DFT results

According to HSE06 hybrid DFT, the ordered Ba0.5Sr0.5Fe2O4 (10-10) surface [P-31m] (terminated by Fe2O3 over Fe2O3, from the bulk band edges) has a surface ionization energy of 8.1 eV.